Simulation summary

rMS-RPBEl predicts that CsCl-type PdAl has a mean atomic volume of 14.3 Å³/atom.
r2SCAN+rVV10 predicts that Na4CdP2 in R-3m has a mean atomic volume of 25.9 Å³/atom.